{"compound": "ordered W0.5Mo0.5Se2", "system": "2D sheet", "method": "optB88-vdW", "E_form [eV atom⁻¹]": -0.4}
{"compound": "NaAsS2", "space_group": "C2/c", "method": "DFT-r2SCAN", "electronic dielectric constant": 6.48, "lowest zone-centre optical mode frequency [1/cm]": 39, "highest zone-centre vibrational frequency including the LO shift [1/cm]": 385, "average frequency ω_avg of the polar lattice vibrations [1/cm]": 41}
{"compound": "Ga2GeTe", "space_group": "I-42d", "method": "r2SCAN with spin-orbit coupling", "r²SCAN single-axis weight of the spin polarisation at the bottom of the conduction band [%]": 50, "r2SCAN overall share of conduction-band-edge spins along a single axis [%]": 50, "valence-band-edge valley splitting calculated with r²SCAN [meV]": 0.000}
{"compound": "NiBe2", "space_group": "Fddd", "method": "DFT-PBE", "crystal density [g/cm³]": 4.91, "formation energy ΔE_cp relative to the most competing phases [meV/atom]": 20, "cohesion energy [eV atom⁻¹]": 4.41, "electronic DOS g(E_F) [per eV per atom]": 0.27}
{"compound": "Ge2BiSbTe5", "space_group": "Cm", "system": "(010) surface, 6.1 Å film", "method": "DFT-r2SCAN", "surface EA [eV]": 3.8}
{"compound": "BeZnS2", "space_group": "P-4m2", "method": "DFT-PBE", "elastic modulus C13 [GPa]": 60.27, "elastic modulus C33 [GPa]": 126.9, "elastic modulus C44 [GPa]": 58.96, "polycrystalline Poisson's ratio ν (Hill average)": 0.261, "polycrystalline P-wave velocity [km/s]": 6.506, "v_t (polycrystal) [km/s]": 3.699}
{"compound": "RbGdPt6B2", "space_group": "P6/mmm", "method": "DFT-r2SCAN", "crystal density [g/cm³]": 11.26, "cohesion energy [eV atom⁻¹]": 5.66, "electronic DOS g(E_F) [per eV per atom]": 0.28}
{"compound": "C3H3S2I", "space_group": "P-1", "method": "r2SCAN+D4", "crystal density [g/cm³]": 2.46}